Simulation summary

| crystal | space group | theory | calculated energy gap [eV] | measured |
|---|---|---|---|---|
| lithium tetrathioantimonate (Li3SbS4) | I-43m | HSE | 3.00 | - |
| CsMn2F6 | Fd-3m | r2SCAN+U | 0.00 | - |
| carborundum (SiC) | P3m1 | HSE | 2.68 | SiC (2H, P63mc): band gap 3.2 eV |
| HgGaBSe4 | Pc | GW (G0W0 from r2SCAN) | 2.39 | - |